When Ga2SiO5 (P-1) is calculated with DD-RSH-CAM with spin-orbit coupling, the calculated excess of the least direct gap over the band gap by DD-RSH-CAM is 0.06 eV.

When Li3Be2ZnAs3 (P3m1) is calculated with DD-RSH-CAM with spin-orbit coupling, the calculated excess of the least direct gap over the band gap by DD-RSH-CAM is 1.38 eV.

We ran DD-RSH-CAM with spin-orbit coupling on GaAl2N3 (Cmc21) and found that its calculated excess of the least direct gap over the band gap by DD-RSH-CAM is 0.00 eV.